* Ca2Zn3Se3TeS (Cm): PBEsol formation energy from the elements -1.0 eV atom⁻¹
* Zr4GeTe3 (Pm-3m, #221): r2SCAN magnetic moment per atom 0.0 μB/atom
* ZnPt12Co3 (P4/mmm, #123): r2SCAN NN Co–Pt separation 2.72 Å, smallest platinum–platinum separation d_min 2.73 Å, NN Pt–Zn separation 2.74 Å
* Zn7CdSe8 (F-43m, #216), self-localized hole: r2SCAN (remark: no self-trapped carrier was found) trapping energy 0.00 eV
* KCuPuSe3 (Cmcm): r²SCAN+rVV10 maximum spin moment within an atomic sphere 4.28 μB
* C6H12CaMnO12 (C2/c, #15): r²SCAN+U+rVV10 a-axis electron effective mass 1.1 m_0, electron effective mass along b 1.5 m_0, effective electron mass along c* 3.8 m_0
* Hf0.56Zr0.33La0.11O1.94 glass: r2SCAN (remark: a learned potential made the glass) static dielectric constant ε0 22.831
* MgSrI4 (P2/m, #10): r²SCAN+rVV10 calculated min. direct gap (incl. SOC) 3.29 eV